{"formula": "Zn₅Ag₄Cu", "sg": "No. 123", "xc": "r2SCAN", "plasma frequency [eV]": 8.78, "RMS Fermi velocity [×10⁵ m/s]": 13.8, "electrical resistivity times electron MFP [×10⁻¹⁶ Ω m²]": 9.00, "minimum plasma frequency [eV]": 8.48, "largest principal value of ωp [eV]": 8.92, "ρλ product along the best axis [×10⁻¹⁶ Ω m²]": 8.49}
{"formula": "WC-type VC", "xc": "TASK", "near-Fermi-level density of states (DOS, window half-width ≈ 0.2 eV) [states/eV per atom]": 0.270, "⟨vF⟩ [10⁵ m/s]": 4.365, "spin polarization around the Fermi energy [%]": 19.43, "largest single-site spin moment (m_max) [Bohr magnetons]": 0.917}
{"formula": "HfMnSr₂S₅", "sg": "No. 36", "case": "at 600 K", "xc": "r2SCAN", "upper cut-off frequency enclosing 50% of the integrated spectral thermal conductivity κ(ω) for 100 nm grains [cm⁻¹]": 46, "upper cut-off frequency enclosing 90% of the integrated spectral thermal conductivity κ(ω) for 100 nm grains [cm⁻¹]": 145}
{"formula": "Ag₃PS₄", "sg": "No. 31", "case": "nickel at the silver position, site 4b at 0.22 0.3 0.45", "xc": "r2SCAN with HSE06 band edges", "full width at half maximum of the emission band at 300 K for electron capture at charge +1 [eV]": 0.25}
{"formula": "MoN₂ (101̄0) surface", "sg": "No. 187", "case": "terminated by Mo over 2 N, from the bulk band edges", "xc": "r2SCAN", "surface EA [eV]": 3.5}
{"formula": "Sn₃ZnAu₄Sr₂", "sg": "No. 115", "xc": "r2SCAN", "cell volume per atom [A^3/atom]": 24}
{"formula": "AlCu₂Pt", "sg": "No. 216", "xc": "EAM (force field)", "cell volume per atom [A^3/atom]": 13}
{"formula": "CoNb", "sg": "No. 63", "xc": "r2SCAN", "R(450 nm) [%]": 58, "R(550 nm) [%]": 58, "R(633 nm) [%]": 57, "R(650 nm) [%]": 56}
{"formula": "Co3Ge2", "sg": "Pnma", "xc": "r2SCAN", "shear modulus [GPa]": 81, "tensile modulus [GPa]": 208}
{"formula": "SmEr3S6", "sg": "P21/m", "xc": "HSE06", "remark": "4f levels left out", "calculated electronic band gap [eV]": 1.8}
{"formula": "Co₉V₂Nb", "sg": "No. 123", "xc": "r2SCAN", "μ_Nb [Bohr magnetons]": -0.33, "μ_V [Bohr magnetons]": -1.10}
{"formula": "SbAlSe₃", "sg": "No. 160", "xc": "LDA", "conduction-band effective mass [mₑ]": 0.29}
{"formula": "MnNa₆I₂Br₆", "sg": "No. 225", "xc": "r2SCAN+U+rVV10", "mean Bader effective charge QB of Na [e]": 0.87, "mean Bader effective charge QB of Mn [e]": 1.36, "mean Bader effective charge QB of I [e]": -0.84, "mean Bader effective charge QB of Br [e]": -0.82}
{"formula": "In₂ZrSb", "sg": "No. 99", "xc": "r2SCAN", "E_form [eV/atom]": -0.3}
{"formula": "W₃VO₈", "sg": "No. 47", "xc": "mBEEF", "remark": "doubtful: it includes the strain energy of another functional's geometry", "E_form [eV/atom]": -2.1}
{"formula": "IrRuBaSi₂", "sg": "No. 119", "xc": "r2SCAN", "remark": "metallic, and in good metals electrons carry most of the heat", "B/G": 1.29, "vl [km/s]": 4.48, "S-wave velocity VS [km/s]": 2.77, "mean sound velocity vm [km/s]": 3.05, "characteristic Debye temperature Θ [K]": 333, "minimum lattice contribution to the thermal conductivity [W m-1 K-1]": 0.75}
{"formula": "BiAc₂Rb₃S₆", "sg": "No. 12", "case": "tin at the bismuth position", "xc": "HSE06", "(+1/-1) level relative to the valence band maximum [eV]": 1.58, "(+1/-1) level's depth below the conduction band minimum [eV]": 2.18}
{"formula": "ZnMgCd₆S₆Se₂", "sg": "No. 42", "case": "+2.4% biaxial strain in the (010) plane", "xc": "r2SCAN", "hole conductivity effective mass (directional harmonic mean) [mₑ]": 0.404, "ΔE vs. the undeformed cell [meV/atom]": 7.774, "mean in-plane stress σ∥ (positive = tensile) [GPa]": 2.211}
{"formula": "Y2NiRh", "sg": "Amm2", "xc": "r2SCAN", "remark": "metallic, and in good metals electrons carry most of the heat", "B/G": 2.97, "vl [km/s]": 4.39, "S-wave velocity VS [km/s]": 2.12, "mean sound velocity vm [km/s]": 2.38, "characteristic Debye temperature Θ [K]": 258, "minimum lattice contribution to the thermal conductivity [W m-1 K-1]": 0.64}
{"formula": "CoIr7", "sg": "Fm-3m", "case": "neutral Ir vacancy, site 24d at 0 0.25 0.25, Ir-rich", "xc": "r2SCAN", "unrelaxed defect formation energy [eV]": 2.20, "total moment difference (final − initial) [Bohr magnetons]": 0.3}
{"formula": "C₁₆H₂₆Cu₂N₄O₁₂", "sg": "No. 2", "xc": "r2SCAN+rVV10", "EFG Vzz (Cu) [×10²¹ V/m²]": -18.7, "EFG asymmetry (Cu)": 0.08, "magnitude of e²qQ/h at the Cu site [MHz]": 99.7, "highest ν_NQR(Cu) [MHz]": 49.9}
{"formula": "YZn(100) [Pm3̄m]/Pd₃P₂S₈(0001) [P3̄m1]", "xc": "r2SCAN+rVV10 with HSE06 band edges", "remark": "this method failed a lab check: a barrier's change between two metals on one substrate", "electron barrier height [eV]": 0.89, "hole barrier height [eV]": 1.64}
{"formula": "VNbB₃ (111) surface", "sg": "No. 63", "xc": "r2SCAN", "work function [eV]": 4.5}
{"formula": "Sc₃S₂", "sg": "No. 167", "xc": "r2SCAN", "imaginary part of the dielectric constant due to interband transitions at 0.5 eV": 29, "imaginary part of the dielectric constant due to interband transitions at 0.75 eV": 30, "imaginary part of the dielectric constant due to interband transitions at 1 eV": 27, "imaginary part of the dielectric constant due to interband transitions at 1.25 eV": 17, "imaginary part of the dielectric constant due to interband transitions at 1.5 eV": 20, "imaginary part of the dielectric constant due to interband transitions at 2 eV": 9.9}